Computed values

* Al₄Pt₂RhCu in #99: GGA-PBEsol conventional cell volume 109.7 Å³, number of atoms in the cell 8, volume per atom 13.71 Å³
* Zn₃CTe in #47: LDA volume of the unit cell (5 atoms) 83.25 Å³, volume per atom 16.65 Å³
* TaO₂I in #63: r²SCAN volume of the unit cell 315.5 Å³, number of atoms in the cell 16, volume per atom 19.72 Å³
* Bi2O2Se in I4/mmm: GGA-PBEsol conventional cell volume (Z = 2) 182.4 Å³
* γ-AgI: LDA cell volume V 255.7 Å³, number of atoms in the cell 8
* CuIn₇Au₄ in #215: AM05 unit-cell volume (12 atoms) 267.8 Å³
* Cs3TbF6 in Fm-3m: PET-OMat-S (machine-learned potential) volume of the conventional unit cell (Z = 4) 1029 Å³
* Cd₂Ca in #74: r²SCAN unit cell volume 313.2 Å³, number of formula units Z 4